Hf<sub>3</sub>Mn<sub>2</sub>Rh [P4/mmm]
functional: r2SCAN meta-GGA
resistivity × MFP, worst axis: 25.2 ×10⁻¹⁶ Ω m²
transport spin polarization: -15 %

Ca<sub>12</sub>Au<sub>5</sub>N<sub>2</sub> [C2/m]
functional: r2SCAN meta-GGA
resistivity × MFP, worst axis: 70.4 ×10⁻¹⁶ Ω m²

K<sub>6</sub>InSn<sub>2</sub> [R-3m]
functional: r2SCAN meta-GGA
resistivity × MFP, worst axis: 149 ×10⁻¹⁶ Ω m²

Rh<sub>2</sub>PtSn<sub>4</sub> [R-3m]
functional: r2SCAN meta-GGA
resistivity × MFP, worst axis: 31.0 ×10⁻¹⁶ Ω m²

Mg2Pd3Ag [P4/mmm]
functional: r2SCAN meta-GGA
resistivity × MFP, worst axis: 14.4 ×10⁻¹⁶ Ω m²

NdRu2B2 [Fddd]
functional: r2SCAN meta-GGA
resistivity × MFP, worst axis: 33.8 ×10⁻¹⁶ Ω m²

Ba2Ge2Bi [Cmmm]
functional: r²SCAN+rVV10
resistivity × MFP, worst axis: 43.0 ×10⁻¹⁶ Ω m²

La<sub>2</sub>Pd<sub>6</sub>AlB [R-3m]
functional: r2SCAN meta-GGA
resistivity × MFP, worst axis: 30.1 ×10⁻¹⁶ Ω m²

NbPdAu [Pnma]
functional: r2SCAN meta-GGA
resistivity × MFP, worst axis: 24.5 ×10⁻¹⁶ Ω m²

Zr<sub>5</sub>PdZn<sub>4</sub> [P4/mmm]
functional: r2SCAN meta-GGA
resistivity × MFP, worst axis: 54.7 ×10⁻¹⁶ Ω m²
transport spin polarization: 6 %

La6N5S [C2/m]
functional: r2SCAN meta-GGA
resistivity × MFP, worst axis: 38.1 ×10⁻¹⁶ Ω m²

La<sub>8</sub>Co<sub>3</sub>Rh [Cm]
functional: r2SCAN meta-GGA
resistivity × MFP, worst axis: 46.8 ×10⁻¹⁶ Ω m²

RbFeOsP<sub>2</sub> [I-4m2]
functional: r2SCAN meta-GGA
resistivity × MFP, worst axis: 365 ×10⁻¹⁶ Ω m²

CuZnGa<sub>4</sub> [I4/mcm]
functional: r2SCAN meta-GGA
resistivity × MFP, worst axis: 13.7 ×10⁻¹⁶ Ω m²

Sc<sub>2</sub>TiZn<sub>6</sub> [P6/mmm]
functional: r2SCAN meta-GGA
resistivity × MFP, worst axis: 18.1 ×10⁻¹⁶ Ω m²
transport spin polarization: -24 %

Ti<sub>2</sub>CrPt<sub>2</sub>CuAl<sub>2</sub> [P-4m2]
functional: r2SCAN meta-GGA
resistivity × MFP, worst axis: 52.4 ×10⁻¹⁶ Ω m²

MgMnVS<sub>4</sub> [Imm2]
functional: r2SCAN meta-GGA
resistivity × MFP, worst axis: 71.3 ×10⁻¹⁶ Ω m²
transport spin polarization: 100 %

Sc<sub>7</sub>Pt<sub>2</sub>Te<sub>2</sub> [Imm2]
functional: r2SCAN meta-GGA
resistivity × MFP, worst axis: 207 ×10⁻¹⁶ Ω m²
transport spin polarization: 17 %

BaRh<sub>2</sub>GeAs [I4mm]
functional: r2SCAN meta-GGA
resistivity × MFP, worst axis: 33.9 ×10⁻¹⁶ Ω m²

RhIr<sub>3</sub>Ge<sub>4</sub> [Pm]
functional: r2SCAN meta-GGA
resistivity × MFP, worst axis: 22.2 ×10⁻¹⁶ Ω m²

Ca8NiCu2 [C2/m]
functional: r²SCAN+rVV10
resistivity × MFP, worst axis: 35.9 ×10⁻¹⁶ Ω m²

Ir<sub>4</sub>Ge<sub>5</sub> [P2<sub>1</sub>/m]
functional: r2SCAN meta-GGA
resistivity × MFP, worst axis: 80.5 ×10⁻¹⁶ Ω m²

Pt5SiBi [P4/mmm]
functional: r2SCAN meta-GGA
resistivity × MFP, worst axis: 17.8 ×10⁻¹⁶ Ω m²

Ti<sub>2</sub>Ni<sub>3</sub>Rh<sub>3</sub> [Pmmm]
functional: r2SCAN meta-GGA
resistivity × MFP, worst axis: 22.2 ×10⁻¹⁶ Ω m²
transport spin polarization: -17 %